Computed values

TiVF6 in P312 by r2SCAN+U fit to orders, Monte Carlo => Curie temperature T_C by total-energy mapping 95 K
ilmenite-type CoMnO3, transition: Curie by r2SCAN+U fit to orders, Monte Carlo => Curie temperature T_C by total-energy mapping 214 K [expt.: Curie temperature 394 K]
Cr3WO8 in P2, transition: Curie by r2SCAN+U fit to orders, Monte Carlo => Curie temperature T_C by total-energy mapping 198 K
chromium(III) oxide chloride in Pmmn by r2SCAN+U+rVV10 fit to orders, Monte Carlo => Curie temperature T_C by total-energy mapping 55 K
FeMoF6 (iron molybdenum fluoride) in R-3, transition: Curie by r2SCAN+U fit to orders, Monte Carlo => Curie temperature T_C by total-energy mapping 235 K
RbKFe2O4 (rubidium potassium iron oxide) in C2221, transition: Curie by r2SCAN fit to orders, Monte Carlo => Curie temperature T_C by total-energy mapping 1148 K
RbCrCl3 (rubidium chromium chloride) in P3121, transition: Curie by r2SCAN+U fit to orders, Monte Carlo => Curie temperature T_C by total-energy mapping 311 K
ilmenite-type NiMnO3, transition: Curie by r2SCAN+U fit to orders, Monte Carlo => Curie temperature T_C by total-energy mapping 243 K [expt.: Curie temperature 435 K]